DFT results

Within PBEsol+DMFT, Ta$_{4}$Nb$_{5}$ [No. 164] is found to have an electronic heat capacity coefficient of 32.238 mJ/(mol K²). TaW4MoN6 [P-6m2] (+3% biaxial strain in the (11-20) plane) was studied in PBEsol+DMFT, where its electronic heat capacity coefficient equals 15.14 mJ/(mol K²). CsCl-type RhZn(110) surface (10.5 Å thick film) was studied in PBEsol+DMFT, where its electronic heat capacity coefficient equals 3.352 mJ/(mol K²). Within PBEsol+DMFT, W$_{4}$TiC$_{5}$ [No. 187] is found to have an electronic heat capacity coefficient of 12.13 mJ/(mol K²).